Calculated properties

Formula & Space group & System & Method & Remark & Result \\
\hline
CeY₂N₃ & #164 & - & r²SCAN & - & cerium 5d density of states at the Fermi energy per eV per cerium atom 0.20; cerium 4f density of states at the Fermi energy per eV per cerium atom 1.34; yttrium 4d density of states at the Fermi energy per eV per yttrium atom 0.16; nitrogen 2p density of states at the Fermi energy per eV per nitrogen atom 0.028 \\
LiInSiTeSe₃ & #1 & - & r2SCAN+rVV10 & - & shear modulus 17 GPa; elastic modulus (E) 42 GPa \\
GaAlN2 & Pmc21 & holes & r2SCAN + SOC & - & S (600 K, doping 1e+18 cm⁻³) 747 μV K⁻¹; S (600 K, doping 1e+19 cm⁻³) 549 μV K⁻¹; S (600 K, doping 1e+20 cm⁻³) 353 μV K⁻¹; S (600 K, doping 1e+21 cm⁻³) 172 μV K⁻¹ \\
Cs₂IrClBr₅ & #107 & iron-on-iridium substitution (FeIr), 1 out of 4 & SevenNet-0 (machine-learned potential) & - & substitution energy E_sub -0.22 eV \\
AgPtAuO₄ & #74 & - & r²SCAN & - & first-neighbor distance r(Pt–O) 2.01 Å; first-neighbor distance r(Au–O) 2.07 Å; first-neighbor distance r(Ag–O) 2.23 Å \\
ZnSb2F8 & C2/m & electrons & r2SCAN + SOC & - & S (300 K, doping 1e+18 cm⁻³) -605 μV K⁻¹; S (300 K, doping 1e+19 cm⁻³) -408 μV K⁻¹; S (300 K, doping 1e+20 cm⁻³) -220 μV K⁻¹; S (300 K, doping 1e+21 cm⁻³) -88 μV K⁻¹ \\
InGa₂AlO₆ & #33 & - & HSE & - & computed band gap 4.23 eV \\
La4PdIn & C2/c & - & r²SCAN & - & first-neighbor distance r(La–Pd) 2.95 Å; minimum La–La interatomic distance 3.35 Å; first-neighbor distance r(La–In) 3.36 Å \\
PtIn6Ge2O9 & Fm-3m & In on Pt's site, in the growth that favours it most & r2SCAN with HSE06 band edges & - & ΔE_f(q = +3) with the Fermi energy at the VBM -1.20 eV; ΔE_f(q = +2) with the Fermi energy at the VBM 0.06 eV; ΔE_f(q = +1) with the Fermi energy at the VBM 1.43 eV; ΔE_f(q = 0) with the Fermi energy at the VBM 3.29 eV; ΔE_f(q = -1) with the Fermi energy at the VBM 5.28 eV \\
CaZn₂Br₆·6H₂O & #12 & - & r2SCAN+rVV10 & - & m*_DOS (electrons) 0.40 mₑ; effective density of states in the conduction band at 300 K 6.3e+18 per cm³; energy distance from the lowest conduction band to the next 0.75 eV; hole effective mass 2.7 mₑ; valence-band density-of-states effective mass 3.4 mₑ; effective density of states at the valence band edge at 300 K 1.6e+20 per cm³ \\
Fe3Co & P4/mmm & - & r²SCAN & - & formation energy per atom -0.12 eV per atom \\
CaAg₂InF₈ & #10 & - & r²SCAN & - & T_Curie 26 K; mean-field critical temperature 105 K; paramagnetic Curie–Weiss temperature 105 K; width of the magnon spectrum 215 meV \\
K₃NbF₈ & #186 & - & HSE & - & computed band gap 4.90 eV \\
V4C & I41/amd & - & r²SCAN & - & average volume per atom 11.8 Å³/atom \\
a-ZrO₂-Ta₂O₅-HfO₂-La₂O₃ (molar ratio 45.8:19.6:23.5:11.1) & - & - & r2SCAN+rVV10 & a learned potential made the glass & mass density ρ_m 7.182 g/cm3; elastic modulus (E) 110.956 GPa; average coordination number of the cations 6.482; mean bond distance 2.164 Å; formation energy per atom (E_form) -3.505 eV per atom \\
CaS2O3·6H2O & P-1 & electrons & r2SCAN + SOC & - & S (300 K, doping 1e+18 cm⁻³) -476 μV K⁻¹; S (300 K, doping 1e+19 cm⁻³) -282 μV K⁻¹; S (300 K, doping 1e+20 cm⁻³) -121 μV K⁻¹; S (300 K, doping 1e+21 cm⁻³) -43 μV K⁻¹ \\